First-principles data

compound & symmetry & theory & result \\
\hline
N$_4$Ta$_2$TiV & P4mm, no. 99 & r2SCAN & unit-cell volume (Z = 1) 79.84 Å³; volume per atom 9.980 Å³ \\
La$_2$MgMnO$_6$ & R-3, no. 148 & r²SCAN+U & unit cell volume (hexagonal axes, Z = 3) 350.1 Å³; volume per atom 11.67 Å³ \\
Pb3Sn2STe4 & R3m & r2SCAN & unit cell volume (hexagonal axes) 972.1 Å³; number of formula units Z 3; volume per atom 32.40 Å³ \\
Br$_2$PY$_2$ & P-3m1, no. 164 & vdW-DF3-opt2 & conventional cell volume 133.5 Å³; number of atoms in the cell 5 \\
NiSi$_4$ & P-3m1, no. 164 & r2SCAN & volume of the unit cell 85.60 Å³; number of formula units Z 1 \\
Ir$_3$Si$_2$Sr & P6/mmm, no. 191 & r2SCAN & cell volume 100.8 Å³; number of atoms in the cell 6; volume per atom 16.80 Å³ \\
Zn2TeSe & R3m & r²SCAN+rVV10 & volume of the unit cell (hexagonal axes) 303.0 Å³; number of atoms in the cell 12 \\
Ge$_3$Si$_5$Y$_4$ & C2, no. 5 & r2SCAN & unit cell volume 483.2 Å³; number of formula units Z 2 \\
Ge$_2$LaMnPd & F222, no. 22 & r2SCAN & unit cell volume 391.1 Å³; number of formula units Z 4 \\
CaGeSc & I4/mmm, no. 139 & r2SCAN & unit cell volume 296.2 Å³; number of formula units Z 4 \\
O$_8$Ti$_3$Zr & P1, no. 1 & PBEsol & cell volume V 121.9 Å³; number of formula units Z 1; volume per atom 10.16 Å³ \\
CrB-type NiPr & - & PBEsol & unit cell volume 170.2 Å³; number of atoms in the cell 8 \\